Measurements on Ag0.5Au0.5 (alloy, Fm-3m) find a formation enthalpy of -0.95 kcal/mol (solid solution).
Q: What does RPA@r²SCAN give for AuAg (space group #164)?
A: The E_f is -0.02 eV per atom.

Q: What does PBEsol give for Hg3Zn3Se4Te2 (space group Cm)?
A: The E_f is -0.34 eV per atom.

Q: What does r2SCAN give for Zn3Ga2Sn (space group C2/m)?
A: The E_f is 0.10 eV per atom.

Task: estimate the r²SCAN+rVV10 result for (OF3)(PF6) (space group R3).
Answer: E_f -1.48 eV per atom